Calculations on Mn2Zr in #194 with r2SCAN yield a Vzz at the Zr nucleus of -1.51 ×10²¹ V/m², an EFG asymmetry (Zr) of 0.47, a Zr quadrupolar coupling constant CQ (absolute value) of 6.45 MHz and a highest ν_NQR(Zr) of 1.86 MHz. With r²SCAN+rVV10, we obtain for RhGaSe3 in #11 a Vzz at the Ga nucleus of 9.10 ×10²¹ V/m², an EFG asymmetry (Ga) of 0.75, a Ga quadrupolar coupling constant CQ (absolute value) of 37.6 MHz, a highest ν_NQR(Ga) of 20.5 MHz, a Vzz at the Rh nucleus of 5.35 ×10²¹ V/m² and an EFG asymmetry (Rh) of 0.60. With r2SCAN, we obtain for Be13Zr in #226 a Vzz at the Zr nucleus of 0.00 ×10²¹ V/m². With r2SCAN, we obtain for Be3Co in #139 a Vzz at the Co nucleus of -9.26 ×10²¹ V/m², an EFG asymmetry (Co) of 0.00, a Co quadrupolar coupling constant CQ (absolute value) of 94.0 MHz and a highest ν_NQR(Co) of 20.2 MHz. Calculations on C9H14BrN in P21 with r²SCAN+rVV10 yield a Vzz at the N nucleus of 1.53 ×10²¹ V/m², an EFG asymmetry (N) of 0.42, a N quadrupolar coupling constant CQ (absolute value) of 0.759 MHz, a highest ν_NQR(N) of 0.648 MHz, a Vzz at the Br nucleus of 5.72 ×10²¹ V/m² and an EFG asymmetry (Br) of 0.60. With r2SCAN, we obtain for Zn3Au4 in #229 a Vzz at the Zn nucleus of -0.21 ×10²¹ V/m², an EFG asymmetry (Zn) of 0.00, a Zn quadrupolar coupling constant CQ (absolute value) of 0.609 MHz and a highest ν_NQR(Zn) of 0.183 MHz. Calculations on NiZnRb2F6 in #225 with r²SCAN+U yield a Vzz at the Rb nucleus of 0.00 ×10²¹ V/m², a Vzz at the Zn nucleus of 0.014 ×10²¹ V/m², an EFG asymmetry (Zn) of 0.00, a Zn quadrupolar coupling constant CQ (absolute value) of 0.041 MHz, a highest ν_NQR(Zn) of 0.012 MHz and a Vzz at the Ni nucleus of 0.00 ×10²¹ V/m². Calculations on AgK2AsBr6 in #148 with r²SCAN+rVV10 yield a Vzz at the K nucleus of 0.93 ×10²¹ V/m², an EFG asymmetry (K) of 0.00, a K quadrupolar coupling constant CQ (absolute value) of 1.35 MHz, a highest ν_NQR(K) of 0.675 MHz, a Vzz at the Ag nucleus of 0.89 ×10²¹ V/m² and an EFG asymmetry (Ag) of 0.00. Calculations on PdRhNb2 in #123 with r2SCAN yield a Vzz at the Nb nucleus of -1.14 ×10²¹ V/m², an EFG asymmetry (Nb) of 0.45, a Nb quadrupolar coupling constant CQ (absolute value) of 8.85 MHz, a highest ν_NQR(Nb) of 1.45 MHz, a Vzz at the Pd nucleus of -0.36 ×10²¹ V/m² and an EFG asymmetry (Pd) of 0.00. Calculations on AlSnP14 in Pnma with r2SCAN yield a Vzz at the Al nucleus of 0.88 ×10²¹ V/m², an EFG asymmetry (Al) of 0.95, an Al quadrupolar coupling constant CQ (absolute value) of 3.10 MHz, a highest ν_NQR(Al) of 0.828 MHz, a Vzz at the Sn nucleus of -17.4 ×10²¹ V/m² and an EFG asymmetry (Sn) of 0.25. Calculations on GaPt8Ca3 in #160 with r2SCAN yield a Vzz at the Ga nucleus of -5.41 ×10²¹ V/m², an EFG asymmetry (Ga) of 0.00, a Ga quadrupolar coupling constant CQ (absolute value) of 22.4 MHz and a highest ν_NQR(Ga) of 11.2 MHz. Calculations on InCd2TlCl6 in #15 with r²SCAN+rVV10 yield a Vzz at the Tl nucleus of 4.40 ×10²¹ V/m², an EFG asymmetry (Tl) of 0.10, a Vzz at the Cd nucleus of -8.64 ×10²¹ V/m², an EFG asymmetry (Cd) of 0.76, a Vzz at the In nucleus of -1.95 ×10²¹ V/m² and an EFG asymmetry (In) of 0.63. Calculations on Cd3AsI3 in #6 with r²SCAN+rVV10 yield a Vzz at the As nucleus of 2.17 ×10²¹ V/m², an EFG asymmetry (As) of 0.85, an As quadrupolar coupling constant CQ (absolute value) of 16.3 MHz and a highest ν_NQR(As) of 9.08 MHz. Calculations on AuPtBaSb2 in #11 with r²SCAN+rVV10 yield a Vzz at the Ba nucleus of 1.56 ×10²¹ V/m², an EFG asymmetry (Ba) of 0.24, a Ba quadrupolar coupling constant CQ (absolute value) of 8.91 MHz and a highest ν_NQR(Ba) of 4.50 MHz. Calculations on Mo3CsTe3 in #176 with r²SCAN+rVV10 yield a Vzz at the Cs nucleus of 5.72 ×10²¹ V/m², an EFG asymmetry (Cs) of 0.00, a Cs quadrupolar coupling constant CQ (absolute value) of 0.475 MHz, a highest ν_NQR(Cs) of 0.102 MHz and a Vzz at the Mo nucleus of -6.88 ×10²¹ V/m². With r2SCAN, we obtain for Ag8AlSn2 in P-1 a Vzz at the Al nucleus of 0.99 ×10²¹ V/m², an EFG asymmetry (Al) of 0.90, an Al quadrupolar coupling constant CQ (absolute value) of 3.52 MHz and a highest ν_NQR(Al) of 0.946 MHz. Calculations on Tl2ZrAs2O8 in #147 with r2SCAN yield a Vzz at the Tl nucleus of -4.77 ×10²¹ V/m², an EFG asymmetry (Tl) of 0.00, a Vzz at the Zr nucleus of -0.51 ×10²¹ V/m², an EFG asymmetry (Zr) of 0.00, a Zr quadrupolar coupling constant CQ (absolute value) of 2.18 MHz and a highest ν_NQR(Zr) of 0.655 MHz. With r2SCAN, we obtain for InZrIr2 in #139 a Vzz at the Zr nucleus of -1.61 ×10²¹ V/m², an EFG asymmetry (Zr) of 0.00, a Zr quadrupolar coupling constant CQ (absolute value) of 6.86 MHz, a highest ν_NQR(Zr) of 2.06 MHz, a Vzz at the In nucleus of 1.34 ×10²¹ V/m² and an EFG asymmetry (In) of 0.00. Calculations on Ni7TiSb2As2 in #139 with r2SCAN yield a Vzz at the Ti nucleus of 0.11 ×10²¹ V/m², an EFG asymmetry (Ti) of 0.00, a Ti quadrupolar coupling constant CQ (absolute value) of 0.655 MHz, a highest ν_NQR(Ti) of 0.140 MHz, a Vzz at the Sb nucleus of 3.58 ×10²¹ V/m² and an EFG asymmetry (Sb) of 0.00. Calculations on AlCsP2Se7 in #5 with r²SCAN+rVV10 yield a Vzz at the Cs nucleus of 6.85 ×10²¹ V/m², an EFG asymmetry (Cs) of 0.62, a Cs quadrupolar coupling constant CQ (absolute value) of 0.568 MHz, a highest ν_NQR(Cs) of 0.117 MHz, a Vzz at the Al nucleus of -0.59 ×10²¹ V/m² and an EFG asymmetry (Al) of 0.26. With r2SCAN, we obtain for LaOHSe in #11 a Vzz at the La nucleus of 6.83 ×10²¹ V/m², an EFG asymmetry (La) of 0.31, a La quadrupolar coupling constant CQ (absolute value) of 34.0 MHz, a highest ν_NQR(La) of 7.22 MHz, a Vzz at the O nucleus of 11.5 ×10²¹ V/m² and an EFG asymmetry (O) of 0.03. Calculations on Pd3RhHf8 in #123 with r2SCAN yield a Vzz at the Rh nucleus of -2.65 ×10²¹ V/m² and an EFG asymmetry (Rh) of 0.00. With r²SCAN+rVV10, we obtain for BaCaPd in Pmma a Vzz at the Ba nucleus of 3.29 ×10²¹ V/m², an EFG asymmetry (Ba) of 0.49, a Ba quadrupolar coupling constant CQ (absolute value) of 18.8 MHz, a highest ν_NQR(Ba) of 9.75 MHz, a Vzz at the Ca nucleus of 2.38 ×10²¹ V/m² and an EFG asymmetry (Ca) of 0.47. With r²SCAN+rVV10, we obtain for AmAgFr2Cl6 in #225 a Vzz at the Fr nucleus of -0.45 ×10²¹ V/m², an EFG asymmetry (Fr) of 0.06, a Vzz at the Ag nucleus of -0.41 ×10²¹ V/m², an EFG asymmetry (Ag) of 0.16, a Vzz at the Cl nucleus of 5.78 ×10²¹ V/m² and an EFG asymmetry (Cl) of 0.09. Calculations on TiAlEu2O6 in #14 with r2SCAN yield a Vzz at the Al nucleus of -0.11 ×10²¹ V/m², an EFG asymmetry (Al) of 0.47, an Al quadrupolar coupling constant CQ (absolute value) of 0.373 MHz, a highest ν_NQR(Al) of 0.108 MHz, a Vzz at the Ti nucleus of -0.35 ×10²¹ V/m² and an EFG asymmetry (Ti) of 0.16. With r²SCAN+rVV10, we obtain for Sr4NTe2 in #139 a Vzz at the N nucleus of 1.41 ×10²¹ V/m², an EFG asymmetry (N) of 0.00, a N quadrupolar coupling constant CQ (absolute value) of 0.695 MHz, a highest ν_NQR(N) of 0.521 MHz, a Vzz at the Te nucleus of -6.75 ×10²¹ V/m² and an EFG asymmetry (Te) of 0.00. With r2SCAN, we obtain for ZnLa2O4 in #12 a Vzz at the Zn nucleus of -16.6 ×10²¹ V/m², an EFG asymmetry (Zn) of 0.06, a Zn quadrupolar coupling constant CQ (absolute value) of 49.0 MHz and a highest ν_NQR(Zn) of 14.7 MHz. Calculations on Ti4GaSb in P4/mcc with r2SCAN yield a Vzz at the Ti nucleus of 0.84 ×10²¹ V/m², an EFG asymmetry (Ti) of 0.66, a Ti quadrupolar coupling constant CQ (absolute value) of 5.00 MHz, a highest ν_NQR(Ti) of 1.02 MHz, a Vzz at the Ga nucleus of 6.65 ×10²¹ V/m² and an EFG asymmetry (Ga) of 0.00. Calculations on GaPtScY in #38 with r2SCAN yield a Vzz at the Y nucleus of -4.65 ×10²¹ V/m², an EFG asymmetry (Y) of 0.12, a Vzz at the Sc nucleus of 1.22 ×10²¹ V/m², an EFG asymmetry (Sc) of 0.09, a Sc quadrupolar coupling constant CQ (absolute value) of 6.47 MHz and a highest ν_NQR(Sc) of 1.39 MHz. With r2SCAN, we obtain for AgMgSe2O6 in #12 a Vzz at the Se nucleus of -34.3 ×10²¹ V/m² and an EFG asymmetry (Se) of 0.18. With r2SCAN, we obtain for Mg2HfIn3 in Cmmm a Vzz at the Mg nucleus of -0.63 ×10²¹ V/m², an EFG asymmetry (Mg) of 0.72, a Mg quadrupolar coupling constant CQ (absolute value) of 3.04 MHz, a highest ν_NQR(Mg) of 0.842 MHz, a Vzz at the Hf nucleus of -6.26 ×10²¹ V/m² and an EFG asymmetry (Hf) of 0.18. With r2SCAN, we obtain for ZnCdSi2As4 in #82 a Vzz at the Cd nucleus of 3.05 ×10²¹ V/m², an EFG asymmetry (Cd) of 0.00, a Vzz at the Zn nucleus of 2.39 ×10²¹ V/m², an EFG asymmetry (Zn) of 0.00, a Zn quadrupolar coupling constant CQ (absolute value) of 7.05 MHz and a highest ν_NQR(Zn) of 2.12 MHz.